Computed values

| Crystal | Symmetry | Method | Remark | Result |
|---|---|---|---|---|
| rhombohedral Ga<sub>6</sub>InSb<sub>7</sub> | R3m, no. 160 | DFT (PBE) | - | unit cell volume (hexagonal axes, Z = 3) 1299 Å³ |
| Zn4Sb2S7 | Imm2 | r2SCAN+rVV10 | - | unit cell volume (Z = 2) 592.0 Å³ |
| monoclinic SrB<sub>3</sub>O<sub>5</sub>F | P2<sub>1</sub>, no. 4 | r2SCAN meta-GGA | - | unit cell volume (40 atoms) 359.6 Å³ |
| SnGe3O8 | P2/m | rigid-ion Morse (force field) | - | unit cell volume 120.0 Å³; number of formula units Z 1 |
| triclinic C<sub>12</sub>H<sub>4</sub>F<sub>4</sub>At<sub>2</sub>O<sub>2</sub> | P-1, no. 2 | rVV10 | - | unit cell volume (24 atoms) 333.5 Å³; volume per atom 13.90 Å³ |
| tetragonal CrCo<sub>2</sub>S<sub>4</sub> | I-42m, no. 121 | r2SCAN+rVV10 | doubtful | unit cell volume (14 atoms) 268.4 Å³ |
| rhombohedral RuMnCl<sub>6</sub> | R-3, no. 148 | r2SCAN+U | - | unit cell volume (hexagonal axes) 531.8 Å³; number of formula units Z 3 |
| orthorhombic CuAlBaS<sub>3</sub> | Cmcm, no. 63 | MACE-MPA-0 (machine-learned potential) | - | unit cell volume (24 atoms) 496.7 Å³ |
| CaCoSi | P4/nmm | r2SCAN meta-GGA | - | unit cell volume 114.8 Å³; number of atoms in the cell 6 |
| tetragonal IrNdP | I4<sub>1</sub>md, no. 109 | SevenNet-l3i5 (machine-learned potential) | - | unit cell volume 241.4 Å³; number of formula units Z 4; volume per atom 20.11 Å³ |
| tetragonal ZnMg<sub>3</sub>O<sub>4</sub> | P4/mmm, no. 123 | rigid-ion Morse (force field) | - | unit cell volume (8 atoms) 75.28 Å³; volume per atom 9.410 Å³ |
| tetragonal Ru<sub>4</sub>YP<sub>2</sub> | P4<sub>2</sub>/mnm, no. 136 | r2SCAN meta-GGA | - | unit cell volume (14 atoms) 208.3 Å³ |
| Ag4Ga5Al | P4/mmm | MACE-MPA-0 (machine-learned potential) | - | unit cell volume 176.7 Å³; number of formula units Z 1 |
| monoclinic InScO<sub>3</sub> | C2/m, no. 12 | DFT (PBEsol) | - | unit cell volume (20 atoms) 251.8 Å³ |
| monoclinic SrBaCs<sub>2</sub>Si<sub>2</sub>Te<sub>6</sub> | C2, no. 5 | r2SCAN meta-GGA | - | unit cell volume 1068 Å³; number of formula units Z 2; volume per atom 44.48 Å³ |
| hexagonal InZn<sub>2</sub>Ni | P6<sub>3</sub>/mmc, no. 194 | OFR2 | - | unit cell volume 122.1 Å³; number of atoms in the cell 8 |
| orthorhombic Co<sub>4</sub>ZnS<sub>5</sub> | Cmc2<sub>1</sub>, no. 36 | r2SCAN+rVV10 | - | unit cell volume 728.4 Å³; number of formula units Z 4; volume per atom 18.21 Å³ |
| monoclinic FeAsTe | P2<sub>1</sub>, no. 4 | r2SCAN meta-GGA | - | unit cell volume 215.9 Å³; number of formula units Z 4 |
| Mg2SnCdSe4 | C2/m | HSE06 hybrid DFT | - | unit cell volume 364.9 Å³; number of atoms in the cell 16 |
| orthorhombic Y<sub>2</sub>LuN<sub>3</sub> | Immm, no. 71 | MACE-MPA-0 (machine-learned potential) | - | unit cell volume 172.6 Å³; number of atoms in the cell 12 |
| triclinic NbTaZnO<sub>6</sub> | P1, no. 1 | HSE06 hybrid DFT | - | unit cell volume (9 atoms) 118.7 Å³ |
| triclinic Ta<sub>2</sub>NiO<sub>6</sub> | P-1, no. 2 | DFT (PBEsol) | - | unit cell volume 328.2 Å³; number of atoms in the cell 27 |
| rhombohedral OsInMg<sub>2</sub>O<sub>6</sub> | R3, no. 146 | r2SCAN meta-GGA | - | unit cell volume (hexagonal axes) 331.2 Å³; number of formula units Z 3 |
| Co2WSi2 | I4/mmm | DFT (PBEsol) | - | unit cell volume 121.7 Å³; number of formula units Z 2 |